First-principles data

1. chalcopyrite AgFeSe2: revTPSS (remark: in its own antiferromagnetic order) magnetic moment per formula unit 0.00 μB
2. Mo2PdCu (Pmm2): r²SCAN net moment 0.00 μB/formula unit
3. ScTa4Fe5 (P4/mmm): WC (remark: other calculations of this phase find no net moment) net magnetic moment 2.83 μB per formula unit
4. BaMn2Te5 (P4/nmm): r2SCAN+rVV10 total magnetization 0.00 μB per formula unit
5. NaBaAs (Pnma): r2SCAN+rVV10 total magnetization 0.00 μB per formula unit
6. Sc3Te4 (R3m): r2SCAN+rVV10 magnetic moment 0.00 μB/formula unit
7. AlN (Fm-3m): r²SCAN total spin moment per formula unit 0.00 μB
8. BaZr4N6 (P2_1/m): r²SCAN total magnetic moment per formula unit 0.00 μB
9. 1T'-TaTe2 (C2/m): rev-vdW-DF2 total magnetization 0.00 μB per formula unit
10. ErRu2Si2 (I4/mmm): r²SCAN (remark: 4f moments left out) total magnetic moment 0.00 μB/formula unit
11. TiMn2Sn (Ama2): GGA-PBEsol (remark: another spin order may be lower) total spin moment per formula unit 2.64 μB
12. Co2SiGe (P4/mmm): vdW-DF2 (remark: another spin order may be lower) total magnetization 1.34 μB per formula unit
13. Hf6Pd3Au4Sn7 (R3): r²SCAN total magnetic moment per formula unit 0.00 μB
14. SrB4O7 (C2): HSE magnetic moment 0.00 μB per formula unit
15. PbF2 (P-62c): GGA-PBEsol total spin moment 0.00 μB per formula unit
16. TaNiCo3Cu (R3m): GGA-PBEsol (remark: another spin order may be lower) total spin moment per formula unit 2.86 μB